Fe3 Mn1 Zr2 (R-3m, #166) by DFT (r2SCAN) → cell volume (hexagonal axes) 272.3 Å³, number of atoms in the cell 18, volume per atom 15.13 Å³
silver hexafluoroantimonate (AgSbF6) (R-3, #148) by BLYP → cell volume (hexagonal axes) 441.3 Å³, number of atoms in the cell 24
Ba2 O9 Sr1 Zr3 (P4/mmm, #123) by DFT-PBEsol → cell volume 217.8 Å³, number of formula units Z 1
tetragonal Zr2Cu by PET-MAD-S 1.6 (machine-learned potential) → cell volume 115.9 Å³, number of atoms in the cell 6
C2 Ta1 Zr1 (P4/mmm, #123) by WC → cell volume 47.20 Å³, number of atoms in the cell 4
RuWNiAl (F-43m) by DFT-PBE → cell volume (16 atoms) 218.4 Å³
HfZrTiNi4As4 (Pm) by DFT-PBEsol → cell volume (Z = 1) 166.1 Å³, volume per atom 15.10 Å³
Al3 In1 N3 P1 (P3m1, #156) by DFT (r2SCAN) → cell volume 111.1 Å³, number of atoms in the cell 8
In4 N1 P2 Sb1 (Cm, #8) by PET-MAD-S 1.6 (machine-learned potential) → cell volume (16 atoms) 392.8 Å³
Co4 Y11 Zn9 (Cmmm, #65) by DFT (r2SCAN) → cell volume 1014 Å³, number of atoms in the cell 48
HfNbSnS6 (P312) by rev-vdW-DF2 → cell volume (Z = 1) 196.6 Å³
CaPbTl2Se2I2 (R3m) by r2SCAN+rVV10 → cell volume (hexagonal axes, Z = 3) 823.1 Å³, volume per atom 34.30 Å³
Co3 H1 Zn1 (Pm-3m, #221) by DFT-PBEsol → cell volume (5 atoms) 45.75 Å³
Cd1 Pb1 Se1 Te1 (P3m1, #156) by DFT-PBE → cell volume 150.3 Å³, number of formula units Z 1
N2 Ti1 Zr1 (R-3m, #166) by DFT-PBE → cell volume (hexagonal axes) 130.1 Å³, number of atoms in the cell 12, volume per atom 10.84 Å³
As1 In4 P3 (P3m1, #156) by SevenNet-l3i5 (machine-learned potential) → cell volume 217.8 Å³, number of formula units Z 1
Pd1 Sn4 (Ccce, #68) by PET-OMat-S (machine-learned potential) → cell volume 498.1 Å³, number of atoms in the cell 20
Eu2 I1 P1 (R-3m, #166) by DFT-PBE → cell volume (hexagonal axes) 379.7 Å³, number of formula units Z 3, volume per atom 31.64 Å³
Mo1 Ta1 W2 (Imm2, #44) by optPBE-vdW → cell volume (Z = 2) 132.9 Å³
10H-ZnS (P63mc) by PET-MAD-S 1.6+D3(BJ) (machine-learned potential) → cell volume 385.5 Å³, number of atoms in the cell 20
MgNi3Co2O8 (R-3m) by DFT (r2SCAN) → cell volume (hexagonal axes, 42 atoms) 406.6 Å³, volume per atom 9.680 Å³
Au1 Nb1 (P4/mmm, #123) by mBEEF → cell volume 33.80 Å³, number of formula units Z 1, volume per atom 16.90 Å³
cesium lead iodide (CsPbI3) (Cmcm, #63) by PET-OMAD-S (machine-learned potential) → cell volume 881.0 Å³, number of formula units Z 4, volume per atom 44.05 Å³
Ni3Cu3In2 (R-3m) by MACE-MPA-0 (machine-learned potential) → cell volume (hexagonal axes) 329.3 Å³, number of atoms in the cell 24